{"compound": "rhombohedral ordered GeTe₀.₂₅Se₀.₇₅", "space_group": "R3m", "method": "r2SCAN+rVV10", "magnetization M [μB/atom]": 0.00}
{"compound": "Fe4CoAl2", "space_group": "R-3m", "system": "at 2 GPa", "method": "r2SCAN", "magnetization M [μB/atom]": 1.40}
{"compound": "orthorhombic Co₃Ge₄Sc₂", "space_group": "Cmce", "method": "r2SCAN", "magnetization M [μB/atom]": 0.00}
{"compound": "orthorhombic F₁₁Pt₂Rb", "space_group": "Ibam", "method": "r2SCAN", "magnetization M [μB/atom]": 0.00}